| Compound | Space group | Method | Result |
|---|---|---|---|
| tetragonal Ni<sub>2</sub>MnF<sub>6</sub> | No. 136 | r2SCAN+U | conventional cell volume 212.0 Å³; number of atoms in the cell 18; volume per atom 11.78 Å³ |
| Ag2MnWO6 | R3 | DFT (r2SCAN) | cell volume (hexagonal axes) 375.3 Å³; number of atoms in the cell 30 |
| orthorhombic LaLu<sub>3</sub>Te<sub>4</sub>F<sub>4</sub> | No. 44 | DFT (r2SCAN) | cell volume V (Z = 2) 510.6 Å³; volume per atom 21.28 Å³ |
| tetragonal ScV<sub>4</sub>Al<sub>8</sub> | No. 139 | DFT (r2SCAN) | unit cell volume 428.2 Å³; number of formula units Z 2 |
| tetragonal LuMo<sub>2</sub>Si<sub>2</sub> | No. 139 | hybrid DFT (HSE06) | unit cell volume 170.0 Å³; number of formula units Z 2 |
| BeCd2Te3 | P3m1 | PET-OMat-S (machine-learned potential) | conventional cell volume (Z = 2) 379.4 Å³; volume per atom 31.61 Å³ |
| trigonal Al<sub>3</sub>Pt<sub>2</sub> | No. 164 | EAM (force field) | cell volume V 82.01 Å³; number of formula units Z 1 |
| monoclinic TiHf<sub>2</sub>NbC<sub>4</sub> | No. 12 | DFT (PBEsol) | volume of the unit cell 181.3 Å³; number of atoms in the cell 16 |
| orthorhombic La<sub>3</sub>Si<sub>2</sub>B<sub>12</sub> | No. 65 | DFT (r2SCAN) | unit-cell volume 410.7 Å³; number of formula units Z 2 |
| rhombohedral Ti<sub>2</sub>AuC | No. 160 | DFT (r2SCAN) | unit cell volume (hexagonal axes, Z = 3) 166.4 Å³ |
| ScNi4Co | F-43m | SevenNet-l3i5 (machine-learned potential) | volume of the conventional unit cell 299.6 Å³; number of atoms in the cell 24 |
| cubic Fe<sub>7</sub>RhN<sub>2</sub> | No. 225 | DFT (r2SCAN) | unit cell volume 443.6 Å³; number of formula units Z 4 |
| hexagonal TaWCN | No. 187 | WC | conventional cell volume 84.87 Å³; number of formula units Z 2 |
| orthorhombic BeB<sub>2</sub> | No. 63 | r2SCAN+rVV10 | unit cell volume (12 atoms) 91.92 Å³ |
| tetragonal Rh<sub>2</sub>FeAl | No. 123 | DFT (r2SCAN) | cell volume 52.92 Å³; number of atoms in the cell 4 |
| GdB2 | P6/mmm | DFT (r2SCAN) | unit-cell volume (3 atoms) 37.32 Å³ |
| tetragonal ZrPdCu | No. 129 | r2SCAN+rVV10 | unit cell volume (Z = 2) 97.02 Å³; volume per atom 16.17 Å³ |
| orthorhombic Ba<sub>3</sub>Bi<sub>5</sub> | No. 43 | r2SCAN+rVV10 | conventional cell volume (Z = 8) 2476 Å³; volume per atom 38.68 Å³ |
| CaCu2P2 | P-3m1 | DFT (r2SCAN) | unit-cell volume 86.38 Å³; number of formula units Z 1 |
| orthorhombic TaNb<sub>5</sub>C<sub>6</sub> | No. 25 | DFT (PBEsol) | cell volume (12 atoms) 136.0 Å³; volume per atom 11.33 Å³ |
| rhombohedral Mg<sub>2</sub>AuAl<sub>3</sub> | No. 166 | DFT (r2SCAN) | unit-cell volume (hexagonal axes) 322.7 Å³; number of atoms in the cell 18; volume per atom 17.93 Å³ |
| Ru2VO6 | P42/mnm | DFT (r2SCAN) | unit cell volume 182.5 Å³; number of atoms in the cell 18 |
| Nb4VN5 | P-6m2 | DFT (PBEsol) | cell volume 102.2 Å³; number of formula units Z 1 |
| hexagonal MoSn<sub>2</sub> | No. 180 | PET-OMAD-S (machine-learned potential) | volume of the conventional unit cell (Z = 3) 171.7 Å³; volume per atom 19.08 Å³ |
| orthorhombic Ag<sub>2</sub>In | No. 63 | r2SCAN-L | cell volume (12 atoms) 232.8 Å³ |
| tetragonal NbAs | No. 109 | DFT-LDA | unit cell volume 135.2 Å³; number of atoms in the cell 8 |
| SiAs2O5 | Cmc21 | HSEsol | unit cell volume 530.6 Å³; number of formula units Z 4 |
| cubic Zr<sub>6</sub>GaSi | No. 200 | PET-OMat-S (machine-learned potential) | cell volume (8 atoms) 163.7 Å³; volume per atom 20.47 Å³ |
| trigonal BaCaCu<sub>2</sub>Si<sub>2</sub> | No. 164 | DFT (PBEsol) | unit-cell volume 131.5 Å³; number of formula units Z 1; volume per atom 21.92 Å³ |
| Sn2S3Te | Pmn21 | r2SCAN+D3(BJ) | cell volume (12 atoms) 310.5 Å³ |
| tetragonal Ba<sub>31</sub>O<sub>30</sub>(OH)Br | No. 107 | DFT (r2SCAN) | conventional cell volume (128 atoms) 2755 Å³ |
| tetragonal Ni<sub>2</sub>MnGa | No. 139 | TPSS | cell volume 94.09 Å³; number of atoms in the cell 8 |